DFT results

| compound | space group | case | theory | remark | result |
|---|---|---|---|---|---|
| Cs$_{3}$LaPm$_{2}$Te$_{6}$ | C2/m, monoclinic | - | r²SCAN+rVV10 | - | shortest Pm–Te distance 3.18 Å; shortest La–Te distance 3.23 Å; shortest Cs–Te distance 3.77 Å |
| β-Ga2O3 | C2/m | interstitial Pd, in the growth that favours it most | r²SCAN with HSE06 band edges | further charges may be stable | formation energy ΔE$_{f}$ with the Fermi level at the center of the bandgap 3.84 eV |
| Rb2LiMnH6 | P-3m1 | - | PET-OMat-S (machine-learned potential) | - | minimum optical phonon frequency ω$_{min}$ at the Γ point (imaginary modes negative) 44.31 cm-1 |
| Zr$_{3}$Bi$_{2}$ | R$\bar{3}$m, rhombohedral | - | GGA-PBEsol | - | E$_{f}$ -0.3 eV/atom |
| BaY$_{2}$S$_{4}$ | Pnma, orthorhombic | - | r²SCAN+rVV10 | - | elastic stiffness constant C$_{44}$ 42.1 GPa; elastic stiffness constant C$_{55}$ 29.7 GPa; elastic stiffness constant C$_{66}$ 35.8 GPa |
| Ba2MgAg | Cmcm | - | r²SCAN | - | imaginary part of the interband dielectric function at 0.5 eV 60; imaginary part of the interband dielectric function at 0.75 eV 42; imaginary part of the interband dielectric function at 1 eV 27; imaginary part of the interband dielectric function at 1.25 eV 21; imaginary part of the interband dielectric function at 1.5 eV 17; imaginary part of the interband dielectric function at 2 eV 13 |
| Ag2HgSiTe2Se2 | C2 | - | r²SCAN+rVV10 | - | shear modulus 12 GPa; modulus of elasticity 32 GPa |
| MgZrZnIn | Pmmm, orthorhombic | - | r²SCAN | - | unscreened Drude plasma energy 4.40 eV; lowest principal unscreened plasma frequency 4.31 eV; ħω of the lowest plasmon 13.47 eV; solar absorptance at zero transmittance 48 %; visible transmittance T$_{vis}$ at a film thickness of 10 nm 26 %; bandwidth of hyperbolic dispersion 0.00 eV |
| Ba(BrO3)2 | Fdd2 | - | r²SCAN | - | energy above the convex hull 131 meV atom⁻¹; cohesive energy of the solid 3.15 eV/atom; theoretical density 4.00 g/cm3 |
| Fe$_{4}$Al$_{3}$B$_{2}$ | P4/mmm, tetragonal | - | r²SCAN | - | Fe 3d partial density of states at the Fermi level per eV per Fe atom 0.52; Al 3p partial density of states at the Fermi level per eV per Al atom 0.080; B 2p partial density of states at the Fermi level per eV per B atom 0.095 |
| WHfS3Se | P3m1 | - | rVV10 | - | E$_{f}$ -1.0 eV/atom |
| BaMg6Al2 | P4/mmm | - | r²SCAN | - | V$_{zz}$(Ba) 4.55 ×10²¹ V/m²; EFG asymmetry (Ba) 0.00; modulus of the barium nuclear quadrupole coupling e²Qq/h 26.0 MHz; max. NQR freq. (Ba) 13.0 MHz; V$_{zz}$(Al) 0.84 ×10²¹ V/m²; EFG asymmetry (Al) 0.00 |